First-principles data

cubic K2LiFeH6 in Fm-3m was studied in r2SCAN, where its theoretical density equals 2.13 g cm⁻³, its cohesive energy per atom equals 2.39 eV/atom and its DOS at the Fermi level equals 0.48 per eV per atom.
Within r²SCAN+D4, monoclinic AsTeI in P2_1/m is found to have a theoretical density of 5.46 g cm⁻³ and a signed distance to the hull of all other phases (positive above) of -30 meV/atom.
orthorhombic W2SiB in Cmcm was studied in r2SCAN, where its theoretical density equals 13.89 g cm⁻³, its signed distance to the hull of all other phases (positive above) equals 4 meV/atom, its cohesive energy per atom equals 7.01 eV/atom and its DOS at the Fermi level equals 0.35 per eV per atom.
Within r²SCAN+U, monoclinic Mn2F5 in Pc is found to have a theoretical density of 2.79 g cm⁻³ and a signed distance to the hull of all other phases (positive above) of 88 meV/atom. Experiment gives Mn2F5 (phase not stated) a density of 3.86 g/cm³ (powder, directly measured, not X-ray).